Simulation summary

With PET-MAD-S 1.6 (machine-learned potential), we obtain for Cu2HgPbSSe3 (Cm) (on the lattice of Cu2HgGeSSe3) a lowest zone-centre optic mode frequency (negative when imaginary) of 12.25 cm-1.